Computed values

- RbNaHgF6 in P312: r²SCAN electronic density of states near the Fermi level (within about 0.2 eV) 1.223 states/eV per atom
- amorphous Bi65Ta22W13 oxide: r2SCAN+rVV10 (remark: a learned potential made the glass; this method failed its lab check; its conductivities tend to be low) Allen-Feldman thermal conductivity at 100 K 0.282 W/(m K), Allen-Feldman thermal conductivity at 150 K 0.370 W/(m K), Allen-Feldman thermal conductivity at 200 K 0.434 W/(m K), Allen-Feldman thermal conductivity at 250 K 0.479 W/(m K), Allen-Feldman thermal conductivity at 400 K 0.552 W/(m K), Allen-Feldman thermal conductivity at 500 K 0.575 W/(m K)
- Ca3LaY3O9 in R3: MVS (remark: doubtful) directionally averaged hole effective mass (harmonic mean) 2.309 m0
- AgCd2CoF8 in Cmmm: r2SCAN+U density of states at the Fermi level 0.10 per eV per atom
- CoInTeO5 in P2_1/m: r2SCAN+U+rVV10 V/N 13 Å³/atom
- FrFe2Cl6 in C2: r2SCAN+U+rVV10 hole effective mass along [001] 6.9 m0
- Cd3Zn2S5 in C2, (100) surface, 17.9 Å film: r²SCAN specific surface energy 0.9 J/m²
- teepleite (Na2[B(OH)4]Cl), mobile holes (h⁺): HSE06+SOC maximum power factor per unit relaxation time (PF/τ) at room temperature 12 ×10¹⁰ W/(m K² s), maximum power factor per unit relaxation time (PF/τ) at 600 K 18 ×10¹⁰ W/(m K² s), maximum power factor per unit relaxation time (PF/τ) at 900 K 19 ×10¹⁰ W/(m K² s)
- GeSi2H(001) slab in P-1: r²SCAN (remark: may be polar) specific surface energy 1.0 J/m²
- Cs2Ga3(As3O10)(AsO4)2 in C2/c: r²SCAN CBM effective mass 0.49 m0
- 69.3ZnO–30.7In2O3 glass (mol%): r2SCAN+rVV10 (remark: a learned potential made the glass) dens. 6.32 g/cc
- SrCO3 in P2_1/m: HSE06+BSE binding energy of the lowest zero-momentum exciton 2.572 eV, 589 nm refractive index with excitonic contributions included 1.730 [experiment: SrCO3 (aragonite type, Pnma): refractive index 1.62 (average over the principal directions)]